We ran HSE06 on the Mo_Si defect in amorphous HfSiO (atomic ratio Hf:Si:O = 16.7:16.7:66.7) (remark: this method failed its lab check; a learned potential made the glass) and found that its standard deviation of the (+2/+1) charge transition level above the VBM across sites is 0.30 eV, its standard deviation of the (+1/0) charge transition level above the VBM across sites is 0.08 eV and its standard deviation of the (0/-1) charge transition level above the VBM across sites is 0.34 eV.